First-principles data

With r2SCAN+rVV10 with HSE06 band edges, we obtain for a Cd substitutional on Ag in monoclinic AgAuCl4 (silver tetrachloroaurate) (C2/c) (in equilibrium with the phases into which the crystal would decompose) (remark: further charges may be stable) a defect formation energy at the valence band maximum (q = +1) of -0.43 eV.

Calculations on trigonal Sc3SeI4Br3 (P3m1) with r2SCAN+rVV10 yield an electric field gradient (EFG) V_zz at scandium nuclei of -0.155 ×10²¹ V/m², a Sc-site field-gradient asymmetry parameter of 0.33, a modulus of the scandium nuclear quadrupole coupling e²Qq/h of 0.824 MHz, a highest-frequency Sc NQR line of 0.175 MHz, an electric field gradient (EFG) V_zz at selenium nuclei of -0.52 ×10²¹ V/m² and a Se-site field-gradient asymmetry parameter of 0.00.

Calculations on hexagonal Co7Pd (P-6m2) with r²SCAN yield an average Bader charge of Co of 0.08 e and an average Bader charge of Pd of -0.59 e.

With r²SCAN, we obtain for orthorhombic MgIn3Sn2 (Cmmm) an In 5s contribution to N(E_F) in states per eV per In atom of 0.13, an In 5p contribution to N(E_F) in states per eV per In atom of 0.30, a Sn 5s contribution to N(E_F) in states per eV per Sn atom of 0.078 and a Sn 5p contribution to N(E_F) in states per eV per Sn atom of 0.46.

Calculations on tetragonal Ca2Pd4AgSb3 (P-4m2) with PET-OMat-S (machine-learned potential) yield a lowest optical phonon frequency at Γ (imaginary shown as negative) of 30.68 cm^-1.

With r²SCAN, we obtain for tetragonal Cr2TeO6 (P4_2/mnm) a pressure coefficient dν/dP of the highest optical mode at Γ of 5.26 cm⁻¹ per GPa, a −∂ln ω/∂ln V of the highest-frequency phonon at Γ of 1.50, a dω/dP of the highest Raman-active mode of 5.26 cm⁻¹ per GPa, a lowest Grüneisen coefficient of Brillouin-zone-centre vibrations with frequencies exceeding 50 cm⁻¹ of -5.30, a bulk modulus under hydrostatic pressure of 222 GPa and a highest zone-centre vibrational wavenumber excluding the longitudinal-optical (LO) shift of 779 cm^-1.

With r2SCAN+U+rVV10, we obtain for PbInTiBr6 (P1) a magnetic moment at the Ti site of 0.88 μB.

With r²SCAN, we obtain for InGaF6 (R-3) a frequency of the strongest IR mode of 543 cm^-1, an intensity of the strongest IR band of 684 km/mol, a total IR intensity of 2002 km/mol and a frequency of the highest polar LO mode of 633 cm^-1.